First-principles data

In5N2PAs2 in Cm by DFT-LDA → unit cell volume 426.5 Å³, number of formula units Z 2
tetragonal Mg3VPt4 intermetallic in I4/mmm by r2SCAN meta-GGA → unit cell volume (16 atoms) 246.9 Å³
tetragonal TiTa2Mo intermetallic in P4/mmm by r2SCAN meta-GGA → unit cell volume 68.70 Å³, number of atoms in the cell 4
LiCoPO4 in Imma by r²SCAN+U → unit cell volume 254.0 Å³, number of formula units Z 4, volume per atom 9.070 Å³
rhombohedral Fe2CoNi2 intermetallic in R-3m by MEAM (force field) → unit cell volume (hexagonal axes, 15 atoms) 170.2 Å³
monoclinic GeSeTe in P2_1/m by r²SCAN+rVV10 → unit cell volume 161.4 Å³, number of formula units Z 2, volume per atom 26.90 Å³
LaZrPb in P4/nmm by GGA-PBEsol → unit cell volume (6 atoms) 172.0 Å³
delafossite CuTaN2 in R-3m by r²SCANh → unit cell volume (hexagonal axes, 12 atoms) 148.1 Å³
monoclinic Sr2Cu intermetallic in C2/m by GGA-PBEsol → unit cell volume 433.6 Å³, number of atoms in the cell 12, volume per atom 36.14 Å³
orthorhombic SrPdIn intermetallic in Pnma by GGA-PBEsol → unit cell volume (12 atoms) 288.9 Å³, volume per atom 24.08 Å³
tetragonal WSi2 in I4/mmm by BLYP → unit cell volume 85.80 Å³, number of atoms in the cell 6, volume per atom 14.30 Å³
orthorhombic YbCl2 (ytterbium chloride) in Pnnm by r2SCAN meta-GGA → unit cell volume 159.5 Å³, number of atoms in the cell 6
Cs2AgSbCl6 double perovskite by r2SCAN meta-GGA → unit cell volume 1230 Å³, number of atoms in the cell 40
Dy2Y2BICl4 in C2/m by r²SCAN+rVV10 → unit cell volume 526.4 Å³, number of formula units Z 2
KNaLi2Te2 in Pmma by GGA-PBEsol → unit cell volume (12 atoms) 323.4 Å³
trigonal RbScMnCl6 (rubidium scandium manganese chloride) in P312 by r²SCAN+rVV10 → unit cell volume 262.8 Å³, number of formula units Z 1
Rh4Cu5 in I4/mmm by DFT-LDA → unit cell volume 219.4 Å³, number of atoms in the cell 18, volume per atom 12.19 Å³
trigonal CeCuSiH in P-3m1 by GGA-PBE → unit cell volume (Z = 2) 120.4 Å³
orthorhombic CeRh5As3 (cerium rhodium arsenide) in Cmcm by GGA-PBE → unit cell volume (Z = 4) 626.4 Å³
rhombohedral ScAlGa2O6 (scandium aluminum gallium oxide) in R3 by SevenNet-l3i5 (machine-learned potential) → unit cell volume (hexagonal axes, Z = 3) 304.0 Å³
rhombohedral Ti2CSb in R-3m by GGA-PBEsol → unit cell volume (hexagonal axes) 177.6 Å³, number of formula units Z 3
monoclinic PbZrS3 (lead zirconium sulfide) in Cm by rev-vdW-DF2 → unit cell volume (10 atoms) 246.5 Å³
D03 Ta3W by rSCAN → unit cell volume (Z = 4) 277.9 Å³, volume per atom 17.37 Å³
triclinic Na2CaZrO4 (sodium calcium zirconium oxide) in P1 by MACE-MPA-0+D3(BJ) (machine-learned potential) → unit cell volume 312.2 Å³, number of atoms in the cell 24